Simulation summary

compound, space group, theory, remark, result
KC, No. 142, PBEsol, -, unit-cell volume 821.2 Å³; number of atoms in the cell 32
BaBi2O6, No. 162, r2SCAN, -, cell volume (Z = 1) 157.3 Å³; volume per atom 17.48 Å³
TiAg2Al, No. 225, LDA, -, volume of the conventional unit cell (Z = 4) 250.5 Å³; volume per atom 15.66 Å³
RbMnHP3O10, No. 5, r2SCAN+U, -, unit cell volume (64 atoms) 893.4 Å³
TiClBr3, Cc, r2SCAN+D3(BJ), -, volume of the unit cell 573.4 Å³; number of atoms in the cell 20
Ca2IrBiN, No. 123, r2SCAN, -, unit-cell volume (Z = 1) 109.4 Å³
Hf2Ta2C3, No. 12, PET-OMAD-S (machine-learned potential), -, cell volume (14 atoms) 182.9 Å³
Ti6PtGe2, No. 189, PET-OMat-S (machine-learned potential), -, unit-cell volume (9 atoms) 149.8 Å³
ZnHf2S4, No. 115, r2SCAN, -, volume of the conventional unit cell 562.8 Å³; number of formula units Z 4
Re2AlSi, No. 99, r2SCAN, -, unit cell volume 54.64 Å³; number of formula units Z 1
Pb4Te3Se, No. 221, MACE-MPA-0 (machine-learned potential), -, cell volume V 274.1 Å³; number of formula units Z 1; volume per atom 34.26 Å³
K3ZnH5, No. 140, PBEsol, -, conventional cell volume 593.4 Å³; number of formula units Z 4
Zr26N27, No. 225, r2SCAN, -, unit-cell volume 2591 Å³; number of atoms in the cell 212
Ti2Ge, No. 140, r2SCAN+rVV10, -, unit cell volume (Z = 4) 192.1 Å³
LaPuBr6, No. 148, r2SCAN+rVV10, -, "cell volume V (hexagonal axes, Z = 3) 848.4 Å³"
In3B2P2As3, No. 160, r2SCAN, -, cell volume V (hexagonal axes) 643.1 Å³; number of formula units Z 3
BaCdMnO4, No. 42, PBEsol, doubtful: it relaxed to a cell whose proportions differ from the given one's by over 8%, unit-cell volume 355.0 Å³; number of atoms in the cell 28; volume per atom 12.68 Å³
Pt3Ni3GeSi5, Pm, SevenNet-0 (machine-learned potential), -, cell volume V (Z = 1) 168.0 Å³
Hf2Ti2Cu3, P3m1, PET-MAD-S 1.6 (machine-learned potential), -, unit cell volume 110.7 Å³; number of formula units Z 1
germanium phosphide, No. 164, LDA, doubtful: it relaxed to a cell whose proportions differ from the given one's by over 8%, unit-cell volume (Z = 2) 76.18 Å³
B3 aluminium phosphide, -, GFN1-xTB (tight binding), -, unit cell volume (8 atoms) 172.0 Å³
MoW3NiSi7, No. 25, PBEsol, -, unit cell volume 180.1 Å³; number of atoms in the cell 12; volume per atom 15.01 Å³
Bi2SbSe5, No. 12, r2SCAN+rVV10, -, cell volume 904.6 Å³; number of atoms in the cell 32; volume per atom 28.27 Å³
Ga5Al3N4Sb4, No. 160, SevenNet-0 (machine-learned potential), -, conventional cell volume (hexagonal axes) 872.6 Å³; number of formula units Z 3; volume per atom 18.18 Å³